crystal; symmetry; case; functional; remark; result; experiment
ordered Ba₀.₅Sr₀.₅RhSi; P4mm; -; r2SCAN+rVV10; -; "Ba 5d partial density of states at the Fermi level per eV per Ba atom 0.73; Sr 4d partial density of states at the Fermi level per eV per Sr atom 0.58; Rh 4d partial density of states at the Fermi level per eV per Rh atom 0.22; Si 3p partial density of states at the Fermi level per eV per Si atom 0.25"; -
SrBaSb; P4/nmm; -; r2SCAN+rVV10; -; N(EF) 0.10 per eV per atom; -
Pd₂CaSi₃; C2/m; -; r²SCAN; -; "occupation n_4d per Pd atom 9.3; occupied Pd 4d band centre relative to EF -4.35 eV; occupation n_3p per Si atom 3.0; occupied Si 3p band centre relative to EF -4.00 eV"; -
TlI-type TlBr; -; n-type conduction; HSE06+SOC; -; "thermoelectric power (TEP) at 300 K with doping of 1e+18 per cubic centimetre -445 μV K⁻¹; thermoelectric power (TEP) at 300 K with doping of 1e+19 per cubic centimetre -255 μV K⁻¹; thermoelectric power (TEP) at 300 K with doping of 1e+20 per cubic centimetre -99 μV K⁻¹; thermoelectric power (TEP) at 300 K with doping of 1e+21 per cubic centimetre -25 μV K⁻¹"; -
ordered Hf₀.₇₅Zr₀.₂₅S₂; -; substitutional selenium impurity at the sulfur site (next to 2 Hf and 1 Zr) in a sheet, sublattice concentration 1/24; TPSS; -; ionization energy 6.4 eV; -
Zn₂BaO₃; Immm; small electron polaron; r²SCAN; no self-trapped carrier was found; polaron self-trapping energy 0.00 eV; -
GeO₂; Ama2; -; r²SCAN; -; "strong optical absorption onset E_onset at 10 μm⁻¹ 5.242 eV; reflectivity at 589 nm 6.032 %; RI at 589 nm 1.651; absorption index k at 589 nm 0.000; RI at 193 nm 1.926"; GeO2 (amorphous): refractive index = 1.607 (at 589 nm)
vacancy-ordered double perovskite SnCs₂Br₆; Fm-3m; -; r2SCAN+rVV10; -; "E_hull 0.0 meV/atom; atomization energy per atom 3.01 eV per atom; crystal density 4.58 g/cm^3; energy of formation including the spin-orbit interaction -1.456 eV per atom"; -